Computed values

| formula | symmetry | method | γ_RPA [J m⁻²] |
|---|---|---|---|
| Al4 Au1 Ru3 | Pmmm, #47 | RPA on RPBE's orbitals, for r²SCAN's lowest face | 2.22 |
| Cu2 Ga3 La1 | P6/mmm, #191 | RPA on RPBE's orbitals, for r²SCAN's lowest face | 1.19 |
| Ca1 O2 Sr1 | P4/mmm, #123 | RPA on RPBE's orbitals, for r²SCAN's lowest face | 0.69 |